Eu(SO4)(OH) (space group P21/c) by r2SCAN -> energy above the convex hull 0.0 meV atom⁻¹, atomization energy per atom 4.77 eV per atom, mass per unit volume 4.92 g/cm³
α-Ge3N4 by r2SCAN -> nearest-neighbour bond length d(Ge–N) 1.82 Å
lanthanum technetium oxide La2Tc2O9 (space group No. 2) by r2SCAN -> energy above the convex hull 0.0 meV atom⁻¹, atomization energy per atom 6.01 eV per atom, mass per unit volume 5.90 g/cm³
C6 F1 Li3 N6 O6 Sr2 (space group No. 176), at 300 K by r2SCAN -> lattice thermal conductivity along the a axis within a single 100 nm grain 1.9 W/mK, κ_L ∥ b (within one 100 nm grain) 1.9 W/mK, grain-interior phonon thermal conductivity parallel to c at 100 nm grain size 1.6 W/mK
Cs2SeBr4Cl2 (space group I4/mmm) by r2SCAN+rVV10 -> vibrational free energy F_vib at T = 50 K 18 meV atom⁻¹, vibrational free energy F_vib at T = 100 K 10 meV atom⁻¹, vibrational free energy F_vib at T = 200 K -22 meV atom⁻¹, vibrational free energy F_vib at T = 298 K -64 meV atom⁻¹, vibrational free energy F_vib at T = 600 K -240 meV atom⁻¹, vibrational free energy F_vib at T = 1000 K -532 meV atom⁻¹
CsV2SbO8 (space group P-3) by r2SCAN + SOC -> valence-band spin splitting 0.00 meV, valence-band spin-splitting coefficient α 0.00 eV Å, spin splitting of the conduction band 0.00 meV, spin-splitting parameter α of the conduction band 0.00 eV Å
lead calcium telluride Pb3CaTe4 (space group No. 65) by PBEsol -> mass per unit volume 7.360 g/cm³, ⟨d_NN⟩ 3.192 Å, lattice constant a 9.086 Å, lattice constant b 12.84 Å, lattice constant c 4.532 Å, mean distance d_avg of the 6 nearest atoms from the Ca site 3.175 Å
ordered ZnGa0.75Al0.25 (space group No. 12) by r2SCAN -> 400–700 nm absorption cross section per volume of a sphere in water in the small-particle limit 5.4 μm²/μm³, 700–1350 nm absorption cross section per volume of a sphere in water in the small-particle limit 1.9 μm²/μm³
lead palladium oxide PbPd2O4 (space group No. 88), (101)-oriented surface by PBEsol -> surface energy γ 1.08 J m⁻²
Sc-Co-Zn compound ScCoZn (space group No. 74) by r2SCAN -> formation enthalpy -0.29 eV per atom
V-Rh-Ir compound V3Rh2Ir3 (space group No. 71) by r2SCAN -> bulk modulus B_0 283 GPa
Pt-Au-Zn compound PtAuZn2 (space group No. 65) by r2SCAN -> average net Bader charge per Pt atom -0.71 e, average net Bader charge per Au atom -0.53 e, average net Bader charge per Zn atom 0.62 e
frohbergite (FeTe2) by r2SCAN -> frequency of the highest phonon mode 307 cm^-1, frequency of the highest longitudinal optical (LO) mode at the Γ point 307 cm^-1, average phonon frequency ⟨ω⟩ 176 cm^-1, θ_D (from mean phonon frequency) 338 K, width of the largest phonon bandgap 32 cm^-1, E_ZPE 32.8 meV atom⁻¹
SrTiO3/BaTiO3 interface, strained to SrTiO3 (001) by a dielectric-dependent hybrid + SOC (remark: this method failed a lab check: barrier for electrons) -> conduction band discontinuity ΔE_c (positive if higher in BaTiO3) -0.174 eV
ordered TiSbTe0.5Se0.5 (space group No. 44) by r2SCAN -> average volume per atom 22.3 Å3/atom
scandium aluminum silicide ScAlSi2 (space group No. 164) by PET-OMat-S (machine-learned potential) -> bulk modulus B_0 83 GPa
mercury vanadium fluoride HgVF6 (space group No. 148) by r2SCAN -> G-modulus 10.7 GPa, Young's modulus 27.7 GPa, Poisson's ratio (μ) 0.30, mass per unit volume 5.43 g/cm³, bulk modulus 21.8 GPa, elastic anisotropy (universal index) 5.8
RbHoO2(10-14) (R-3m)/Si(111) (Fd-3m) by r2SCAN+rVV10 with HSE06 band edges (remark: 4f levels left out) -> valence band discontinuity ΔE_v (positive if higher in RbHoO2) -3.86 eV, conduction band discontinuity ΔE_c (positive if higher in RbHoO2) 0.0885 eV
C40 TaSi2 (space group No. 180), dilute As dopant by r2SCAN (remark: it replaces Si; with a chemical potential of -0.22 eV for the replaced atom) -> E_sol relative to the pure solute element 0.39 eV
hafnium tantalum niobium carbide HfTaNbC3 (space group No. 44), -1% uniaxial strain along [100] by r2SCAN -> density of states within about 0.2 eV of the Fermi energy 0.283 states/eV per atom, total energy per atom referenced to zero strain 1.882 meV atom⁻¹, uniaxial stress (+ tensile, − compressive) -5.215 GPa
thallium cerium indium selenide Tl4Ce3InSe8 (space group No. 166) by r2SCAN+rVV10 -> occupation n_6s per Tl atom 1.9, occupied Tl 6s band centre relative to E_F -5.10 eV, occupation n_6p per Tl atom 0.9, occupation n_5d per Ce atom 1.8
wurtz-stannite Ag2CdGeS4 by r2SCAN (remark: signs depend on the cell's orientation) -> NLO coefficient d33 29.6 pm/V, NLO coefficient d32 -10.1 pm/V, NLO coefficient d31 -0.85 pm/V
Li(H2Se)(SeH) (space group C2/m) by r2SCAN+rVV10 -> E(VB) − E(VB−1) 0.00 eV
Zr-Co-Cu-Sn compound Zr2CoCuSn2 (space group No. 156) by r2SCAN -> electric field gradient V_zz at Co 0.50 ×10²¹ V/m², quadrupole asymmetry parameter for cobalt 0.46, Co quadrupolar coupling magnitude 5.10 MHz, max. NQR freq. (Co) 1.07 MHz, electric field gradient V_zz at Cu 0.68 ×10²¹ V/m², quadrupole asymmetry parameter for copper 0.01